Computed values

formula & space group & system & method & volume [Å³ per atom] \\
\hline
W$_2$SnS$_3$Se$_3$ & Cm & biaxially strained by +0.8% in the (001) plane & r2SCAN+D3(BJ) & 21.2 \\
Mn$_3$W(PO$_4$)$_6$ & R3 & - & r2SCAN+U & 12.2 \\